DFT results

BaNp2F11 (Ima2)
functional: r2SCAN+U
depth of the other spin channel's band edge below the valence band maximum: 2.57 eV
energy of the other spin channel's band edge above the conduction band minimum: 0.81 eV

monoclinic Cl7In3U (Cm)
functional: r2SCAN+U
depth of the other spin channel's band edge below the valence band maximum: 0.19 eV
energy of the other spin channel's band edge above the conduction band minimum: 1.06 eV

tetragonal O8PaScV2 (I-4)
functional: DFT-r2SCAN
depth of the other spin channel's band edge below the valence band maximum: 2.43 eV
energy of the other spin channel's band edge above the conduction band minimum: 0.59 eV

RbSrUBr6 (P-31c)
functional: r2SCAN+U
depth of the other spin channel's band edge below the valence band maximum: 2.54 eV
energy of the other spin channel's band edge above the conduction band minimum: 0.36 eV